First-principles data

r2SCAN predicts that TaMo5 [C2/m] has an E_hull of 1 meV per atom, an atomization energy per atom of 6.11 eV/atom, an electronic density of states at the Fermi level N(EF) of 0.48 per eV per atom, a γ_bare of 6.72 mJ/(mol K²), a ρ of 11.45 g/cc and a formation energy per atom including spin-orbit coupling of -0.097 eV/atom.
r2SCAN gives PN2H [P2/c] a phonon entropy Sph(50 K) of 1.2 J/(mol K), a phonon entropy Sph(100 K) of 6.4 J/(mol K), a phonon entropy Sph(200 K) of 21.6 J/(mol K), a phonon entropy Sph(298 K) of 37.6 J/(mol K), a phonon entropy Sph(600 K) of 80.0 J/(mol K) and a phonon entropy Sph(1000 K) of 120.4 J/(mol K).